## MoMg3O6 [R3, no. 146], temp. 300 K
r2SCAN meta-GGA results
median mean free path of heat-carrying phonons: 37 nm
κ-weighted median phonon speed: 4.1 km/s
median τ_ph (heat carriers): 7.2 ps